Formula & Symmetry & System & Theory & Remark & Result \\
\hline
Cu3AsS4 & P-43m & under uniaxial strain of +2% in the [110] direction, other dimensions fixed & r²SCAN & - & wavenumber of the lowest-lying optical phonon at the Brillouin zone centre (negative if imaginary) 78.06 1/cm \\
gadolinium yttrium oxide (Gd3YO) & Pm-3m & pressure: 0.5 GPa & r²SCAN & - & wavenumber of the lowest-lying optical phonon at the Brillouin zone centre (negative if imaginary) 90.39 1/cm \\
HfFe5 & F-43m & +1.2% uniaxial strain along [110] & r²SCAN & - & wavenumber of the lowest-lying optical phonon at the Brillouin zone centre (negative if imaginary) 157.9 1/cm \\
2H-WTe2 & - & - & rVV10 & - & wavenumber of the lowest-lying optical phonon at the Brillouin zone centre (negative if imaginary) 20.94 1/cm \\
Mo4ZnGaC2 & P-6m2 & - & GGA-PBEsol & - & wavenumber of the lowest-lying optical phonon at the Brillouin zone centre (negative if imaginary) 78.32 1/cm; phonon-limited in-plane resistivity ρ_ab at 300 K 17.97 μΩ cm; phonon-limited electrical resistivity ρ_c at 300 K 86.70 μΩ cm; electron-phonon coupling constant λ 0.526; electron MFP at 300 K 4.834 nm \\
Sn5ZnS3Se3 & R3 & - & r²SCAN & - & wavenumber of the lowest-lying optical phonon at the Brillouin zone centre (negative if imaginary) -70.02 1/cm \\
chalcopyrite CuTlTe2 & - & -0.5% equibiaxial strain in (001) & GGA-PBEsol & - & wavenumber of the lowest-lying optical phonon at the Brillouin zone centre (negative if imaginary) 36.47 1/cm \\
silver germanide (Ag8Ge) & I4/mmm & - & PET-MAD-S 1.6 (machine-learned potential) & - & wavenumber of the lowest-lying optical phonon at the Brillouin zone centre (negative if imaginary) 75.44 1/cm \\
zirconium selenide (ZrSe3) & P21/m & -1.5% equibiaxial strain in (001) & GFN1-xTB (tight binding) & - & wavenumber of the lowest-lying optical phonon at the Brillouin zone centre (negative if imaginary) 35.06 1/cm \\
VPd intermetallic & Pmma & [100] axis strained uniaxially by +0.75% & HSE & - & wavenumber of the lowest-lying optical phonon at the Brillouin zone centre (negative if imaginary) -214.7 1/cm \\
strontium iridium rhodium nitride (Sr2IrRhN2) & Pmmm & - & GGA-PBEsol & - & wavenumber of the lowest-lying optical phonon at the Brillouin zone centre (negative if imaginary) 70.53 1/cm \\
GeO2 & Ama2 & - & r²SCAN & - & wavenumber of the lowest-lying optical phonon at the Brillouin zone centre (negative if imaginary) 25.68 1/cm \\
cubic perovskite LaFeO3 & - & - & GGA-PBEsol & doubtful & wavenumber of the lowest-lying optical phonon at the Brillouin zone centre (negative if imaginary) 110.9 1/cm \\
Sn3SiO8 & R-3 & - & GGA-PBEsol & - & wavenumber of the lowest-lying optical phonon at the Brillouin zone centre (negative if imaginary) 87.71 1/cm; one-third of the trace of the high-frequency dielectric tensor 5.267; long-wavelength index of refraction (isotropic average) 2.295 \\
PdAl2 intermetallic & Fm-3m & +2.4% equibiaxial strain in (001) & MEAM (force field) & - & wavenumber of the lowest-lying optical phonon at the Brillouin zone centre (negative if imaginary) 203.8 1/cm \\
sodium thallium gallium selenide (Na2TlGaSe6) & Cm & - & GGA-PBEsol & - & wavenumber of the lowest-lying optical phonon at the Brillouin zone centre (negative if imaginary) 34.46 1/cm \\